formula  space group  method  remark  net magnetic moment [μB per formula unit]
BaTa10C9  P4/mmm  r²SCAN  -  0.00
CuSc5Hf2Ta8O32  C2  HSE  -  0.00
Nb5Te4  I4/m  r²SCAN  -  0.00
FePtNi2  P-6m2  AM05  another spin order may be lower  4.23
CaSnAsBr3  R3m  r2SCAN+rVV10  -  0.00
Ta2RuCo3Ni2  Cmmm  PBEsol+SOC  another spin order may be lower  2.09
CsLiHg2Br6  C2/m  r2SCAN+rVV10  -  0.00
BaPtAuSn2  P4/nmm  r²SCAN  -  0.00
Lu4Ir2Sb3  P-3m1  r²SCAN  the magnetic order is undecided  0.70
ZrSnMo2S6  P6_322  r2SCAN+rVV10  -  0.00
YZr2Pt2AuSb4  Cc  HSEsol  -  0.00
ScCoBi  F-43m  r²SCAN  -  0.00
CoMnSc2O6  P31m  r2SCAN+U  the magnetic order is undecided  2.0
MgNiCoF6  P-31c  r2SCAN+U  -  1.00
K16Si8TeSe7S16  Cm  r2SCAN+rVV10  -  0.00
Rb3NaPbO4  P-1  r²SCAN  -  0.00